Simulation summary

With r2SCAN, we obtain for FeV2Se4 [C2/m, #12] an energy above hull of 37 meV/atom, a cohesive energy of 4.25 eV/atom, a states at Fermi level of 0.19 per eV per atom, an unenhanced Sommerfeld coefficient of 3.08 mJ/(mol K²) and a density of 5.81 g/cm³. Calculations on Co3CuAl4 [Pmmm, #47] with PBEsol+DMFT yield an electronic heat capacity coefficient γ of 19.784 mJ/(mol K²). Calculations on amorphous Sb57Ga5Se38 with r²SCAN+rVV10 (remark: a learned potential made the glass) yield a vibrational entropy at 300 K of 5.46 k_B per atom and a zero-point energy of 21.2 meV/atom. Calculations on Zr2Cr2Mn15 [Cm] with r2SCAN yield an energy above hull of 88 meV/atom, a cohesive energy of 3.48 eV/atom, a states at Fermi level of 0.49 per eV per atom, an unenhanced Sommerfeld coefficient of 21.8 mJ/(mol K²) and a density of 6.32 g/cm³. With PBEsol+DMFT, we obtain for TiW2N [P4/nmm, #129] an electronic heat capacity coefficient γ of 6.356 mJ/(mol K²). Calculations on Sc4Mg3Pd [P4/mmm] with r2SCAN yield an energy above hull of 25 meV/atom, a cohesive energy of 3.42 eV/atom, a states at Fermi level of 0.69 per eV per atom, an unenhanced Sommerfeld coefficient of 13.04 mJ/(mol K²) and a density of 3.42 g/cm³. With r²SCAN+U, we obtain for AlVMoO6 [P42nm, #102] an isochoric heat capacity (50 K) of 12.6 J/(mol K), an isochoric heat capacity (100 K) of 46.8 J/(mol K), an isochoric heat capacity (200 K) of 118.8 J/(mol K), an isochoric heat capacity (298 K) of 160.2 J/(mol K), an isochoric heat capacity (600 K) of 204.3 J/(mol K) and an isochoric heat capacity (1000 K) of 216.9 J/(mol K). Calculations on Hf6Zn5Al [Immm, #71] with r2SCAN yield an energy above hull of 49 meV/atom, a cohesive energy of 4.33 eV/atom, a states at Fermi level of 0.40 per eV per atom, an unenhanced Sommerfeld coefficient of 11.4 mJ/(mol K²), a density of 11.07 g/cm³ and a formation energy with spin-orbit coupling of -0.241 eV/atom. With r²SCAN+rVV10, we obtain for amorphous SiON (36.5 at.% Si, 44.4 at.% O and 19 at.% N) (remark: a learned potential made the glass; the cells have voids) a vibrational entropy at 300 K of 1.49 k_B per atom and a zero-point energy of 107 meV/atom. Calculations on LaMgPd2P2 [P-3m1, #164] with r2SCAN yield an energy above hull of 35 meV/atom, a cohesive energy of 4.50 eV/atom, a states at Fermi level of 0.35 per eV per atom, an unenhanced Sommerfeld coefficient of 4.98 mJ/(mol K²) and a density of 6.57 g/cm³. Calculations on AlN with PBEsol yield an entropy at 298.15 K of 20.90 J/(mol K). Experiment gives it a standard entropy of 20 J/(mol K) (hexagonal, 298.15 K). Calculations on Ga2TeS2 [Cc, #9] with r²SCAN+rVV10 yield a vibrational entropy (50 K) of 23.0 J/(mol K), a vibrational entropy (100 K) of 61.0 J/(mol K), a vibrational entropy (200 K) of 123.0 J/(mol K), a vibrational entropy (298 K) of 167.0 J/(mol K), a vibrational entropy (600 K) of 250.0 J/(mol K) and a vibrational entropy (1000 K) of 312.5 J/(mol K). Calculations on PrCoSi [P4/nmm] with PBEsol+DMFT yield an electronic heat capacity coefficient γ of 8.511 mJ/(mol K²). With r²SCAN+rVV10, we obtain for PtGeSeS2 [C2/m] an isochoric heat capacity (50 K) of 32.0 J/(mol K), an isochoric heat capacity (100 K) of 66.0 J/(mol K), an isochoric heat capacity (200 K) of 100.0 J/(mol K), an isochoric heat capacity (298 K) of 112.0 J/(mol K), an isochoric heat capacity (600 K) of 121.5 J/(mol K) and an isochoric heat capacity (1000 K) of 123.5 J/(mol K). Calculations on HfPtIn [P-62c] with r2SCAN yield an energy above hull of 1 meV/atom, a cohesive energy of 5.68 eV/atom, a states at Fermi level of 0.33 per eV per atom, an unenhanced Sommerfeld coefficient of 2.31 mJ/(mol K²), a density of 14.12 g/cm³ and a formation energy with spin-orbit coupling of -0.865 eV/atom. With r²SCAN, harmonic, at constant volume, we obtain for BaMo2O4(PO4)2 [P21/c, #14] (element: Ba) a harmonic heat capacity at 298 K by r2SCAN of 286 J/(mol K). Calculations on delta-ZnCl2 with r²SCAN+rVV10 yield an isochoric heat capacity (50 K) of 27.3 J/(mol K), an isochoric heat capacity (100 K) of 46.5 J/(mol K), an isochoric heat capacity (200 K) of 63.9 J/(mol K), an isochoric heat capacity (298 K) of 69.6 J/(mol K), an isochoric heat capacity (600 K) of 73.5 J/(mol K) and an isochoric heat capacity (1000 K) of 74.4 J/(mol K). Experimentally, ZnCl2 (phase not stated) has a heat capacity of 17.05 cal/(mol K) (298.15 K). Calculations on Chevrel-phase YMo6S8 [R-3] with r2SCAN yield an isochoric heat capacity (50 K) of 57 J/(mol K), an isochoric heat capacity (100 K) of 159 J/(mol K), an isochoric heat capacity (200 K) of 285 J/(mol K), an isochoric heat capacity (298 K) of 328 J/(mol K), an isochoric heat capacity (600 K) of 362 J/(mol K) and an isochoric heat capacity (1000 K) of 369 J/(mol K). With PBEsol+DMFT, we obtain for VHf2S2Se4 [C2, #5] (in the unit cell of SnHf2S2Se4) an electronic heat capacity coefficient γ of 56.961 mJ/(mol K²). Calculations on wurtzite-stannite Cu2MnSiSe4 with r2SCAN yield a vibrational entropy (50 K) of 39.2 J/(mol K), a vibrational entropy (100 K) of 106.4 J/(mol K), a vibrational entropy (200 K) of 211.2 J/(mol K), a vibrational entropy (298 K) of 282.4 J/(mol K), a vibrational entropy (600 K) of 416.8 J/(mol K) and a vibrational entropy (1000 K) of 517.6 J/(mol K). Calculations on Ba3Si6O12N2 [P-3, #147] with r2SCAN yield a volume at 300 K of 13.99 Å³/atom, a density at 300 K of 4.13 g/cm³, a static bulk modulus of 76 GPa, a bulk modulus at 0 K of 73 GPa, a bulk modulus at 300 K of 72 GPa and a heat capacity at constant pressure at 300 K of 380 J/(mol K). Calculations on TaFeAl [Amm2, #38] with r2SCAN yield an energy above hull of 9 meV/atom, a cohesive energy of 5.71 eV/atom, a states at Fermi level of 0.48 per eV per atom, an unenhanced Sommerfeld coefficient of 3.42 mJ/(mol K²), a density of 10.23 g/cm³ and a formation energy with spin-orbit coupling of -0.309 eV/atom. Calculations on amorphous Fe53Co33Y14 with r2SCAN (remark: a learned potential made the glass) yield a vibrational entropy at 300 K of 3.84 k_B per atom and a zero-point energy of 33.5 meV/atom. Calculations on TiTaW2Si2 [Fmm2] with PBEsol+DMFT yield an electronic heat capacity coefficient γ of 11.592 mJ/(mol K²). With r²SCAN+rVV10, we obtain for amorphous La-Al-O (cation ratio La:Al = 72:28) (remark: a learned potential made the glass) a vibrational entropy at 300 K of 2.84 k_B per atom and a zero-point energy of 59.5 meV/atom. Calculations on Sc6PdZn3 [P21/m, #11] with r2SCAN yield an energy above hull of 67 meV/atom, a cohesive energy of 3.65 eV/atom, a states at Fermi level of 0.72 per eV per atom, an unenhanced Sommerfeld coefficient of 17.0 mJ/(mol K²) and a density of 4.88 g/cm³. With r²SCAN, harmonic, at constant volume, we obtain for antiperovskite Sr3BiN a harmonic heat capacity at 298 K by r2SCAN of 118.0 J/(mol K). With r2SCAN, we obtain for Al2O3 [C2/m, #12] a vibrational entropy (50 K) of 2.0 J/(mol K), a vibrational entropy (100 K) of 10.0 J/(mol K), a vibrational entropy (200 K) of 35.5 J/(mol K), a vibrational entropy (298 K) of 62.5 J/(mol K), a vibrational entropy (600 K) of 130.0 J/(mol K) and a vibrational entropy (1000 K) of 188.5 J/(mol K). Measurements on Al2O3 (α (corundum), R-3c) find a standard entropy of 50.99 J/(mol K) (298 K). With r²SCAN+rVV10, we obtain for amorphous Ge51Ti49 oxide (remark: a learned potential made the glass) a vibrational entropy at 300 K of 2.18 k_B per atom and a zero-point energy of 77.6 meV/atom. Calculations on La2RuGe3 [Fmmm] with r2SCAN yield an energy above hull of 67 meV/atom, a cohesive energy of 5.06 eV/atom, a states at Fermi level of 0.65 per eV per atom, an unenhanced Sommerfeld coefficient of 9.24 mJ/(mol K²) and a density of 7.17 g/cm³. Calculations on MnPdZnGa [F-43m, #216] with r2SCAN yield an energy above hull of 51 meV/atom, a cohesive energy of 3.28 eV/atom, a states at Fermi level of 0.34 per eV per atom, an unenhanced Sommerfeld coefficient of 3.20 mJ/(mol K²) and a density of 8.59 g/cm³. With PBEsol+DMFT, we obtain for Zr2CrMn2Fe [C2/m, #12] an electronic heat capacity coefficient γ of 70.14 mJ/(mol K²).